First-principles data

[DFT-PBEsol] NiAgAl4 (P4/mmm): unit cell volume = 99.53 Å³, number of atoms in the cell = 6, volume per atom = 16.59 Å³
[DFT-PBE] orthorhombic Sn2CdSr (No. 38): unit cell volume = 255.5 Å³, number of atoms in the cell = 8
[AM05] HfMoCu (P4/nmm): volume of the conventional unit cell = 94.37 Å³, number of formula units Z = 2
[r²SCAN+rVV10] tetragonal AlHg2CuTe4 (No. 82): unit cell volume = 489.0 Å³, number of atoms in the cell = 16
[DFT-r2SCAN] trigonal Si5Ge (No. 156): unit cell volume = 123.2 Å³, number of formula units Z = 1
[HSEsol] trigonal HfCs2F6 (No. 164): conventional cell volume (Z = 1) = 173.0 Å³
[DFT-r2SCAN] Fe10Si3Te3 (P21/m): unit cell volume (Z = 2) = 541.1 Å³
[DFT-PBEsol] tetragonal Ga4BSb5 (No. 82): unit-cell volume (Z = 2) = 519.1 Å³
[r²SCAN+U] SrIn2UBr8 (P-1): unit cell volume = 468.0 Å³, number of formula units Z = 1
[DFT-r2SCAN] monoclinic Ni2PtCoSi4 (No. 6): cell volume = 100.9 Å³, number of formula units Z = 1
[DFT-r2SCAN] tetragonal SnGa3Pt4Ba2 (No. 115): volume of the unit cell = 217.8 Å³, number of atoms in the cell = 10, volume per atom = 21.78 Å³
[DFT-r2SCAN] Er2CoGe2 (C2/m): unit cell volume (Z = 4) = 381.2 Å³
[B3LYP] orthorhombic ZnTm2BaO5 (No. 62): volume of the unit cell (36 atoms) = 495.4 Å³
[DFT-r2SCAN] tetragonal MgAg2SiTe4 (No. 121): unit cell volume (Z = 2) = 500.2 Å³
[DFT-r2SCAN] monoclinic ordered Cu2ZnSnSe1.5S0.5Te2 (No. 8): cell volume V = 812.2 Å³, number of atoms in the cell = 32
[r²SCAN+D3(BJ)] tetragonal ordered Mg0.5Cd0.25Zn0.25O (No. 121): unit cell volume = 202.5 Å³, number of atoms in the cell = 16
[DFT-PBEsol] zinc blende GaN: cell volume V (Z = 4) = 91.11 Å³
[DFT-PBEsol] monoclinic Ge4STe3 (No. 12): cell volume V = 382.9 Å³, number of formula units Z = 2
[DFT-r2SCAN] RbKBa5MgFe4W2O19 (P63mc): volume of the conventional unit cell (Z = 2) = 965.6 Å³
[DFT-r2SCAN] trigonal In2V3ZrC2 (No. 156): unit cell volume = 116.0 Å³, number of atoms in the cell = 8
[MACE-MPA-0 (machine-learned potential)] tetragonal GaLa3O (No. 123) (remark: doubtful: it relaxed to a cell whose proportions differ from the given one's by over 8%): unit-cell volume = 121.6 Å³, number of formula units Z = 1
[DFT-PBEsol] trigonal Sn6AgAu5 (No. 164): cell volume = 270.1 Å³, number of formula units Z = 1
[DFT (LDA)] tetragonal ordered LaGa0.5Al0.5O3 (No. 123): unit cell volume (10 atoms) = 108.8 Å³
[DFT-PBEsol] monoclinic Ag5LaSe4 (No. 12): conventional cell volume = 465.8 Å³, number of atoms in the cell = 20